First-principles data

Ca₂TiF₆ (P-31m) by r²SCAN+U -> mass per unit volume 3.12 g/cc, energy above the convex hull of competing phases 143 meV atom⁻¹